Sc3Ge4 (space group Cmcm) by DFT (r2SCAN) -> bulk modulus B 91 GPa
LaPdTe (space group P-6m2) by PET-OMat-S (machine-learned potential) -> bulk modulus B 77 GPa
cubic La6CaTe8 (space group Fm-3m) by r²SCAN+rVV10 -> bulk modulus B 51 GPa
cubic TaNb3 (space group Fm-3m) by DFT (PBEsol) -> bulk modulus B 188 GPa
orthorhombic Pd2Ba3S (space group Cmmm) by DFT (r2SCAN) -> bulk modulus B 35 GPa
rhombohedral BeZnSe2 (space group R3m) by DFT (r2SCAN) -> bulk modulus B 71 GPa
mohite (dicopper tin trisulfide) by DFT (r2SCAN) -> bulk modulus B 75 GPa
tetragonal Co2WTiGe2 (space group I-42d) by DFT (r2SCAN) -> bulk modulus B 198 GPa
Co2HfAl (space group Fm-3m) by DFT (r2SCAN) -> bulk modulus B 162 GPa
orthorhombic Zn3AgSc2 (space group Pmm2) by DFT (r2SCAN) -> bulk modulus B 86 GPa
Zn5In2S8 (space group I-4m2) by PET-OMat-S (machine-learned potential) -> bulk modulus B 51 GPa
La2CeSn3Bi6 (space group C2/m) by DFT (PBEsol) -> bulk modulus B 61 GPa
monoclinic Cu4LiNa3S4 (space group C2/m) by DFT (PBEsol) -> bulk modulus B 53 GPa
rhombohedral elemental bismuth (space group R-3m) by B3LYP, Reuss's bound, as under hydrostatic pressure -> bulk modulus B 6 GPa [observed: bulk modulus 31 GPa (polycrystal)]
rhombohedral ReTi5Ba2O14 (space group R-3m) by r²SCAN+U -> bulk modulus B 184 GPa
Zr3FeIr2Ga2Al (space group Cm) by DFT (r2SCAN) -> bulk modulus B 159 GPa